Calculated properties

Crystal & Space group & Method & Energy above the convex hull [meV/atom] & Cohesive energy of the solid [eV/atom] & ρ$_{calc}$ [g/cc] & Formation energy per atom including spin-orbit coupling [eV/atom] \\
\hline
CsBeUS$_4$ & P2$_1$/m & r²SCAN+rVV10 & 45 & 4.75 & 4.98 & -1.485 \\